Simulation summary

[r2SCAN+SOC] YMnRuC2 (I-4m2): magnetocrystalline anisotropy coefficient = 1.52 MJ/m³, MCA energy = 0.61 meV per magnetic atom, magnetocrystalline anisotropy field μ₀H_A = 8.9 T, magnetic hardness parameter √(K/(μ₀M_s²)) = 3.22, theoretical maximum energy product = 37 kJ/m³, spin magnetization = 0.43 T
[r2SCAN+rVV10] LaIrI (#164): 450 nm reflectance = 41 %, 550 nm reflectance = 38 %, 633 nm reflectance = 36 %, 650 nm reflectance = 37 %
[DFT (r2SCAN)] Sr3Rh8B6 (#69): resistivity ρ at 300 K = 23.0 μΩ cm
[DFT (r2SCAN)] PrPdSb (P63/mmc), (10-13) surface: work function φ = 3.00 eV
[r2SCAN+rVV10] Zr3TaS8 (#166): second-order elastic constant C11 = 147 GPa, second-order elastic constant C12 = 32.1 GPa, second-order elastic constant C13 = 11.5 GPa, second-order elastic constant C33 = 38.3 GPa, second-order elastic constant C44 = 6.1 GPa, second-order elastic constant C14 = 1.1 GPa
[DFT (r2SCAN)] NdPdAs (P63/mmc): ε2^inter(0.5 eV) = 8.2, ε2^inter(0.75 eV) = 2.7, ε2^inter(1 eV) = 2.4, ε2^inter(1.25 eV) = 10, ε2^inter(1.5 eV) = 31, ε2^inter(2 eV) = 21
[hybrid DFT (HSE06)] bixbyite In2O3 (Ia-3), C on O's site next to Ga on In's site (remark: C_O–Ga_In(+6) may not be converged): μ_spin(q = +6) = 0 Bohr magnetons
[r2SCAN+rVV10] Pd3AuTe8 (#12): optical absorption per unit volume of a small spherical particle in water between 400 and 700 nm = 14 μm²/μm³, optical absorption per unit volume of a small spherical particle in water between 700 and 1350 nm = 2.4 μm²/μm³